DFT results

Task: estimate the r²SCAN+rVV10 result for monoclinic Tl₂PaPu₂S₆ [C2/m, no. 12].
Answer: energy above hull 63 meV/atom, cohesive energy 4.99 eV/atom, density 6.85 g/cm³ and formation energy with spin-orbit coupling -1.549 eV/atom

Task: estimate the DFT-HSE06 result for monoclinic C₁₄H₁₉BO₄ [P2₁, no. 4].
Answer: calculated least direct gap 4.96 eV and calculated band gap with spin-orbit coupling 4.96 eV

Q: What does r²SCAN+U give for trigonal RbPuMo₂O₈ [P3̄m1, no. 164]?
A: The formation energy is -2.42 eV per atom.

Task: estimate the PET-MAD-S 1.6 (machine-learned potential) result for monoclinic K₂Ga₂S₂TeSe [Pm, no. 6].
Answer: lowest optical phonon at the zone centre (negative if imaginary) 17.87 cm⁻¹

Q: What does DFT-r2SCAN give for a V₂H contact on 3C-SiC(001)?
A: The interface energy is 1.08 J/m².

As measured, CoAl (Pm-3m) has a formation enthalpy of -108 kJ/mol.
Q: What does DFT-r2SCAN give for B2 CoAl [Pm-3m]?
A: The formation energy is -0.52 eV per atom.

Task: estimate the BEEF-vdW result for orthorhombic NbCu₂ [Immm, no. 71].
Answer: volume 14.3 Å³ per atom

Task: estimate the DFT-r2SCAN result for tetragonal Y₃Pd₂ [P4/mbm, no. 127].
Answer: field gradient Vzz (Pd) -5.41 ×10²¹ V/m², field gradient's asymmetry (Pd) 0.18, quadrupole coupling size (Pd) 86.4 MHz and highest NQR line (Pd) 25.7 MHz

Q: What does DFT-HSE06 give for orthorhombic Fe₄CoIr₇ [Cmmm, no. 65] (remark: not the ground state)?
A: The calculated band gap is 0.00 eV.

Task: estimate the DFT-PBEsol result for a slab cut parallel to the (100) plane of Tc₂P₃ (t ≈ 10 Å, outermost P atoms replaced with Sb).
Answer: work function 4.55 eV

Task: estimate the vdW-DF-cx result for orthorhombic La₂PdIrMg₄ [Amm2, no. 38].
Answer: density of states within about 0.2 eV of the Fermi level 0.599 states/eV per atom

Task: estimate the DFT-r2SCAN result for MgTe2O5 [Pbcn].
Answer: electron effective mass 1.10 electron masses

Task: estimate the DFT-r2SCAN result for triclinic Ni₇PtSi₈ [P1̄, no. 2].
Answer: resistivity times mean free path along worst axis 19.0 ×10⁻¹⁶ Ω m²

Task: estimate the DFT-r2SCAN result for tetragonal Ti₂MnGe₂ [P4/mbm, no. 127].
Answer: elastic constant (C11) 222 GPa, elastic constant (C12) 54.9 GPa, elastic constant (C13) 87.7 GPa, elastic constant (C33) 195 GPa, elastic constant (C44) 108 GPa and elastic constant (C66) 87.1 GPa

Q: What does DFT-HSE06 give for hexagonal HfCu₂ [P6/mmm, no. 191] (ε_biax = +0.75% in the (0001) plane) (remark: without LO-TO splitting)?
A: The highest zone-center phonon is 217 cm⁻¹.

Q: What does DFT-r2SCAN give for orthorhombic Ba₃SiO [Imma, no. 74] (pressure: 3 GPa)?
A: The lowest optical phonon at the zone centre (negative if imaginary) is 10.63 cm⁻¹.